Calculated properties

r2SCAN run on trigonal InNbSeS [P3m1, trigonal] finished: mean Bader basin volume (In) = 28.3 Å³, mean Bader basin volume (Nb) = 13.5 Å³, mean Bader basin volume (Se) = 25.1 Å³, mean Bader basin volume (S) = 22.5 Å³